Sc3FeZn2 (P4/mmm, tetragonal); r2SCAN; hull distance: 67 meV per atom; cohesive energy of the solid: 3.53 eV per atom; N(EF): 0.89 per eV per atom; band-structure Sommerfeld coefficient γ_band: 12.60 mJ/(mol K²); theoretical density: 4.97 g/cm³
LaTi2In3 (P4/mmm, tetragonal); PBEsol+DMFT; electronic heat capacity coefficient: 25.992 mJ/(mol K²)
ordered PdBr2.5Cl0.5 (Amm2, orthorhombic); r2SCAN+rVV10; hull distance: 65 meV per atom; cohesive energy of the solid: 2.54 eV per atom; N(EF): 0.35 per eV per atom; band-structure Sommerfeld coefficient γ_band: 3.32 mJ/(mol K²); theoretical density: 5.09 g/cm³
amorphous InGaZnOx (In:Ga:Zn = 72:18:10); r2SCAN+rVV10 (remark: a learned potential made the glass); vibrational entropy at room temperature: 2.67 k_B per atom; ZPE: 61.5 meV per atom
Nb2Ir2InSb (I-42d, tetragonal); r2SCAN; phonon contribution to the entropy (T = 50 K): 16.8 J/(mol K); phonon contribution to the entropy (T = 100 K): 63.0 J/(mol K); phonon contribution to the entropy (T = 200 K): 144.0 J/(mol K); phonon contribution to the entropy (T = 298 K): 198.6 J/(mol K); phonon contribution to the entropy (T = 600 K): 300.0 J/(mol K); phonon contribution to the entropy (T = 1000 K): 375.6 J/(mol K)
La2MgZnS5 (Cmc2_1, orthorhombic); r2SCAN; Cv(50 K): 53.1 J/(mol K); Cv(100 K): 126.9 J/(mol K); Cv(200 K): 189.0 J/(mol K); Cv(298 K): 207.0 J/(mol K); Cv(600 K): 219.6 J/(mol K); Cv(1000 K): 223.2 J/(mol K)
ScNi5 (Cmmm, orthorhombic); r2SCAN; hull distance: 71 meV per atom; cohesive energy of the solid: 4.75 eV per atom; N(EF): 0.71 per eV per atom; band-structure Sommerfeld coefficient γ_band: 10.08 mJ/(mol K²); theoretical density: 7.93 g/cm³
Sr2NiWO6 (I4/m); a learned potential, harmonic, on a structure that the potential relaxed and DFT didn't; upper edge divided by lower edge of the lowest-frequency gap in the phonon spectrum computed with a machine-learning force field (1 without a gap): 1.24; zero-point energy from a machine-learned potential: 61.0 meV per atom; vibrational entropy at 298 K by a learned potential: 224 J/(mol K)
BaLaAgSe2S (Cmcm, orthorhombic); r2SCAN+rVV10; phonon contribution to the entropy (T = 50 K): 38.4 J/(mol K); phonon contribution to the entropy (T = 100 K): 100.8 J/(mol K); phonon contribution to the entropy (T = 200 K): 189.6 J/(mol K); phonon contribution to the entropy (T = 298 K): 246.0 J/(mol K); phonon contribution to the entropy (T = 600 K): 348.6 J/(mol K); phonon contribution to the entropy (T = 1000 K): 424.2 J/(mol K)
LaNiC (P4_2/mmc, tetragonal); r2SCAN; hull distance: 0.0 meV per atom; cohesive energy of the solid: 5.73 eV per atom; N(EF): 0.37 per eV per atom; band-structure Sommerfeld coefficient γ_band: 2.61 mJ/(mol K²); theoretical density: 6.71 g/cm³
Ni4FeGa5 (P4/mmm, tetragonal), at the lattice parameters of Ru4FeGa5; PBEsol+DMFT; electronic heat capacity coefficient: 18.36 mJ/(mol K²)
ScWN3 (P2_1/m, monoclinic); r2SCAN; Cv(50 K): 12.5 J/(mol K); Cv(100 K): 33.5 J/(mol K); Cv(200 K): 68.0 J/(mol K); Cv(298 K): 88.5 J/(mol K); Cv(600 K): 112.5 J/(mol K); Cv(1000 K): 120.0 J/(mol K)
K2CrPu2Se6 (C2/m, monoclinic); r2SCAN+rVV10; hull distance: 64 meV per atom; cohesive energy of the solid: 4.13 eV per atom; N(EF): 0.60 per eV per atom; band-structure Sommerfeld coefficient γ_band: 15.6 mJ/(mol K²); theoretical density: 5.60 g/cm³; heat of formation with spin-orbit effects included: -1.478 eV per atom
3R-Nb2CS2, +1.6% [11-20] uniaxial strain, lateral dimensions fixed; PBEsol+DMFT; electronic heat capacity coefficient: 4.180 mJ/(mol K²)
Ra2CeIrO6 (Fm-3m); r2SCAN; hull distance: 0.0 meV per atom; cohesive energy of the solid: 5.71 eV per atom; N(EF): 0.41 per eV per atom; band-structure Sommerfeld coefficient γ_band: 9.6 mJ/(mol K²); theoretical density: 9.48 g/cm³; heat of formation with spin-orbit effects included: -2.625 eV per atom
SrTl2 (P6_3/mmc, hexagonal); r2SCAN; hull distance: 0.0 meV per atom; cohesive energy of the solid: 2.43 eV per atom; N(EF): 0.18 per eV per atom; band-structure Sommerfeld coefficient γ_band: 1.32 mJ/(mol K²); theoretical density: 8.72 g/cm³; heat of formation with spin-orbit effects included: -0.504 eV per atom
Ca2Ir3Al (P63/mmc); r2SCAN; hull distance: 28 meV per atom; cohesive energy of the solid: 5.50 eV per atom; N(EF): 0.54 per eV per atom; band-structure Sommerfeld coefficient γ_band: 7.62 mJ/(mol K²); theoretical density: 10.66 g/cm³; heat of formation with spin-orbit effects included: -0.636 eV per atom
ZrPtGe (F-43m); r2SCAN; Cv(50 K): 20.1 J/(mol K); Cv(100 K): 48.0 J/(mol K); Cv(200 K): 66.0 J/(mol K); Cv(298 K): 70.8 J/(mol K); Cv(600 K): 73.8 J/(mol K); Cv(1000 K): 74.4 J/(mol K)
NaLiBe3O4 (I4/m, tetragonal); r2SCAN, harmonic, at constant volume; constant-volume heat capacity at 298 K (r2SCAN, harmonic approximation): 136.8 J/(mol K)
Ti6CoSe2 (P-62m); PBEsol+DMFT; electronic heat capacity coefficient: 18.243 mJ/(mol K²)
Ca2Ag3ZnAl4 (P-4m2, tetragonal); r2SCAN; hull distance: 56 meV per atom; cohesive energy of the solid: 3.11 eV per atom; N(EF): 0.40 per eV per atom; band-structure Sommerfeld coefficient γ_band: 9.5 mJ/(mol K²); theoretical density: 4.71 g/cm³
NpAgSb2 (P4/nmm); r2SCAN; hull distance: 0.0 meV per atom; cohesive energy of the solid: 3.70 eV per atom; N(EF): 0.17 per eV per atom; band-structure Sommerfeld coefficient γ_band: 1.60 mJ/(mol K²); theoretical density: 9.64 g/cm³; heat of formation with spin-orbit effects included: -0.577 eV per atom
V4In2CN (P-3m1), (10-10) surface, 10.3 Å film; PBEsol+DMFT; electronic heat capacity coefficient: 27.816 mJ/(mol K²)
V2Pt3 (I4/mmm, tetragonal); PBEsol+DMFT; electronic heat capacity coefficient: 11.285 mJ/(mol K²)
Sc2NbCo5Si2 (P4/mbm, tetragonal); r2SCAN; hull distance: 82 meV per atom; cohesive energy of the solid: 5.19 eV per atom; N(EF): 0.34 per eV per atom; band-structure Sommerfeld coefficient γ_band: 8.0 mJ/(mol K²); theoretical density: 6.50 g/cm³
Bi7FeSb24Se48 (Cm, monoclinic), element: Fe; a learned potential, harmonic, on a structure that the potential relaxed and DFT didn't; upper edge divided by lower edge of the lowest-frequency gap in the phonon spectrum computed with a machine-learning force field (1 without a gap): 1.13; zero-point energy from a machine-learned potential: 20.8 meV per atom; vibrational entropy at 298 K by a learned potential: 3560 J/(mol K); average vibrational frequency of Fe from a machine-learning potential: 163 cm-1
CaY2Pd3Al3 (Amm2, orthorhombic); r2SCAN; hull distance: 37 meV per atom; cohesive energy of the solid: 4.54 eV per atom; N(EF): 0.58 per eV per atom; band-structure Sommerfeld coefficient γ_band: 12.24 mJ/(mol K²); theoretical density: 5.71 g/cm³
WRu2Al (P4/mmm), (110) surface, 4.2 Å film; PBEsol+DMFT; electronic heat capacity coefficient: 5.716 mJ/(mol K²)
infinite-layer SrCuO2 (P4/mmm), +0.75% uniaxial strain along [001]; PBEsol+DMFT; electronic heat capacity coefficient: 2.816 mJ/(mol K²)
Ti2VB6 (P6/mmm, hexagonal); r2SCAN; hull distance: 8 meV per atom; cohesive energy of the solid: 6.68 eV per atom; N(EF): 0.27 per eV per atom; band-structure Sommerfeld coefficient γ_band: 5.76 mJ/(mol K²); theoretical density: 4.73 g/cm³
Li2UO4 (lithium uranate) (Pnma, orthorhombic); r2SCAN; phonon contribution to the entropy (T = 50 K): 9.1 J/(mol K); phonon contribution to the entropy (T = 100 K): 33.6 J/(mol K); phonon contribution to the entropy (T = 200 K): 90.3 J/(mol K); phonon contribution to the entropy (T = 298 K): 139.3 J/(mol K); phonon contribution to the entropy (T = 600 K): 245.7 J/(mol K); phonon contribution to the entropy (T = 1000 K): 331.1 J/(mol K)
MgFeGeO4 (Imma, orthorhombic); r2SCAN+U; phonon contribution to the entropy (T = 50 K): 2.8 J/(mol K); phonon contribution to the entropy (T = 100 K): 18.9 J/(mol K); phonon contribution to the entropy (T = 200 K): 67.2 J/(mol K); phonon contribution to the entropy (T = 298 K): 112.7 J/(mol K); phonon contribution to the entropy (T = 600 K): 216.3 J/(mol K); phonon contribution to the entropy (T = 1000 K): 300.3 J/(mol K)